rhombohedral K₂RbBiF₆ in R3
functional: PBEsol+D3
calculated energy gap: 4.8 eV

Hg2SeS in P-4m2, 1 + 1 superlattice
functional: CHGNet 0.3.0 (machine-learned potential)
G_Hill: 5.40 GPa
Young's modulus (Voigt–Reuss–Hill average): 15.58 GPa
ν (Hill average): 0.442
longitudinal sound speed in the polycrystalline material: 2.637 km s⁻¹
aggregate shear-wave velocity VS: 0.854 km s⁻¹
θD from elastic constants: 94.52 K

Sr2VF6 in P21/c
functional: r2SCAN+U
electron density-of-states effective mass: 0.34 mₑ
effective DOS Nc (T = 300 K): 4.9e+18 cm^-3
splitting between the lowest CB and the next like-spin CB: 1.10 eV
exchange splitting between the conduction band minima of the two spin channels: 0.20 eV
hole density-of-states effective mass: 30 mₑ
NV (300 K): 4.1e+21 cm^-3

tetragonal ZrNbCO in P4/mmm
functional: MACE-MPA-0 (machine-learned potential)
G_Hill: 90.58 GPa
Young's modulus (Voigt–Reuss–Hill average): 246.5 GPa
C11: 429.5 GPa
C12: 307.8 GPa
C13: 169.4 GPa
C33: 510.2 GPa

stannite Cu₂MnSnS₄ in I4̄2m, uniaxial strain ε = -1% along [001]
functional: PBEsol
length of lattice vector a: 5.439 Å
c-axis lattice parameter: 10.58 Å
mass density: 4.552 g/cc
mean nearest-neighbour distance: 2.305 Å
minimum first-shell distance around Cu: 2.273 Å
longest Cu–X distance (X = first-shell neighbor): 2.273 Å
experiment: unstrained Cu2MnSnS4 (tetragonal, I-42m): a = 5.548 Å, density 4.343 g/cm³ (X-ray density)

monoclinic PrNdSb₄ in C2/m
functional: rev-vdW-DF2
mean atomic volume: 29 Å³ per atom

hexagonal NdGa₂(101̄1) covered by hexagonal Cr₂AlC(101̄0), lattice match 3
functional: r2SCAN+rVV10
work per unit area to separate the interface into two free surfaces: 1.80 J m⁻²
shortest interatomic distance across the interface: 2.27 Å
ΔΦ (Cr₂AlC relative to NdGa₂): 0.504 eV

W2Mo in I4/mmm, (101) surface, 11.9 Å film
functional: LDA
remark: doubtful: it includes the strain energy of another functional's geometry
specific surface energy: 4.0 J m⁻²

V2Ir3Sn in P4/mmm
functional: LDA
D(E) averaged from about 0.2 eV below to about 0.2 eV above EF: 0.919 states/eV per atom

LaYTa2O8 in P2, +2.4% biaxial strain in the (001) plane
functional: DD-RSH-CAM
calculated energy gap: 6.8 eV

RbGeClF2 in P21/m
functional: r2SCAN+rVV10
mean Bader atomic volume of rubidium: 26.9 Å³
mean Bader atomic volume of germanium: 19.0 Å³
mean Bader atomic volume of chlorine: 31.1 Å³
mean Bader atomic volume of fluorine: 17.5 Å³

(010)-oriented orthorhombic La₃Mg₂Au₃Sn surface in Amm2, terminated by a half-occupied layer of Mg, with LaAuSn beneath
functional: r²SCAN
work function Φ: 3.4 eV

tetragonal V₃Au₂ in I4/mmm
functional: r²SCAN
remark: metallic, and in good metals electrons carry most of the heat
B/G: 2.84
longitudinal speed of sound: 4.23 km s⁻¹
transverse elastic wave velocity vt: 2.07 km s⁻¹
average sound velocity: 2.33 km s⁻¹
θD: 280 K
lower limit of lattice thermal conductivity: 0.76 W/(m·K)

rhombohedral CuAlO₂(011̄2) on a tetragonal Ba₂CaWO₆(112) substrate
functional: r2SCAN+rVV10 with HSE06 band edges
valence-band offset (CuAlO₂ minus Ba₂CaWO₆): 1.62 eV
conduction-band offset (CuAlO₂ minus Ba₂CaWO₆): 0.869 eV

tetragonal CaZnSiGeN₄ in I4̄, (001) biaxial strain, ε = +2%
functional: HSE06+BSE
refractive index at λ = 589 nm from the Bethe–Salpeter equation: 2.372

(131)-oriented monoclinic Ta₆C₅ surface in C2/m
functional: r²SCAN
specific surface energy: 1.9 J m⁻²

HfCo5B2 in Immm
functional: r²SCAN
total magnetic moment per atom: 0.7 μB/atom

rhombohedral Co₄NiCu₃ in R3̄m, Co-site Fe (next to 6 Co and 6 Cu), substituted fraction x = 1/16
functional: PBEsol+DMFT
highest long-lived on-site d-electron moment in the paramagnetic (PM) phase: 2.356 μB
instantaneous d-shell moment (maximum over sites): 2.635 μB

(001)-oriented tetragonal HfFeGe surface in P4/nmm, 12.4 Å thin film
functional: N12
calculated energy gap: 0.0 eV

orthorhombic TiGa₂ in Cmmm
functional: AM05
D(E) averaged from about 0.2 eV below to about 0.2 eV above EF: 0.399 states/eV per atom

orthorhombic Ir₅Ga₆ in Immm
functional: r²SCAN
bare Drude plasma energy: 4.61 eV
lowest bare plasma energy over all polarisations: 3.34 eV
energy of the lowest plasmon mode: 20.39 eV
solar energy absorption of an opaque layer: 44 %
visible light transmittance of a 10 nm film: 24 %
bandwidth of hyperbolic dispersion: 0.00 eV

smithsonite (ZnCO₃) in R3̄c, electrons
functional: HSE06+SOC
S at carrier concentration 1e+18 cm⁻³ and T = 900 K: -654 uV/K
S at carrier concentration 1e+19 cm⁻³ and T = 900 K: -456 uV/K
S at carrier concentration 1e+20 cm⁻³ and T = 900 K: -262 uV/K
S at carrier concentration 1e+21 cm⁻³ and T = 900 K: -101 uV/K

trigonal ordered Zr₀.₈Ti₀.₂O in P31m
functional: r2SCAN+U
total magnetic moment per atom: 0.0 μB/atom

(101̄3)-oriented hexagonal Al₂Mo₃N₆ surface in P6₃22
functional: r²SCAN
remark: may be polar
specific surface energy: 2.8 J m⁻²

hexagonal TmPt₂Sn in P6₃/mmc
functional: r²SCAN
plasma frequency ωp: 4.9 eV
Fermi velocity vF (rms): 0.66 ×10⁶ m/s
Allen–Dynes logarithmically averaged phonon energy: 11 meV
Allen–Dynes root-mean-square phonon frequency ω2: 13 meV
electron-phonon coupling constant λ times mean square phonon energy: 52 meV²
phonon energy ħω where cumulative λ(ω) reaches λ/2: 12 meV

Ce3CoAlS7 in P63
functional: r²SCAN
mean atomic volume: 22 Å³ per atom

tetragonal Au₂Cu₃ in I4/mmm
functional: HSE06
remark: doubtful: the cell is unstable against strain in DFT
bulk elastic modulus: 134 GPa

Pt2Ge2TeS in P21
functional: AM05
remark: doubtful: it includes the strain energy of another functional's geometry
heat of formation: -0.5 eV/atom

tetragonal ordered GaSb₀.₅P₀.₅ in P4̄m2
functional: r2SCAN+rVV10
11 component of the elastic stiffness tensor in Voigt notation: 136 GPa
12 component of the elastic stiffness tensor in Voigt notation: 22.8 GPa
13 component of the elastic stiffness tensor in Voigt notation: 48.5 GPa
33 component of the elastic stiffness tensor in Voigt notation: 113 GPa
44 component of the elastic stiffness tensor in Voigt notation: 53.4 GPa
66 component of the elastic stiffness tensor in Voigt notation: 30.7 GPa

TaClF8 in Pcca
functional: HSE06
calculated energy gap: 5.6 eV

monoclinic GaS₂ in P2₁/c
functional: r2SCAN+rVV10
total magnetic moment per atom: 0.0 μB/atom

tetragonal Pb₂MnO₄ in P4̄2₁c
functional: RPBE
μ_spin(Mn): 2.43 μB